{"compound": "CaAs2O6", "space_group": "P63/mcm", "method": "r2SCAN", "constant-volume heat capacity (Cv, 50 K) [J/(mol K)]": 14.4, "constant-volume heat capacity (Cv, 100 K) [J/(mol K)]": 49.5, "constant-volume heat capacity (Cv, 200 K) [J/(mol K)]": 112.5, "constant-volume heat capacity (Cv, 298 K) [J/(mol K)]": 153.9, "constant-volume heat capacity (Cv, 600 K) [J/(mol K)]": 201.6, "constant-volume heat capacity (Cv, 1000 K) [J/(mol K)]": 216.0}